DFT results

* orthorhombic Ag3PdSr4 (Pmm2): r²SCAN elastic constant C11 47.6 GPa, elastic constant C12 26.2 GPa, elastic constant C13 21.3 GPa, elastic constant C22 54.0 GPa, elastic constant C23 25.7 GPa, elastic constant C33 49.4 GPa